Simulation summary

Ge3F8 (P2_1/c, no. 14) by r2SCAN+rVV10 → elastic constant (C11) 40.0 GPa, elastic constant (C12) 13.8 GPa, elastic constant (C13) 23.1 GPa, elastic constant (C22) 69.5 GPa, elastic constant (C23) 22.2 GPa, elastic constant (C33) 68.3 GPa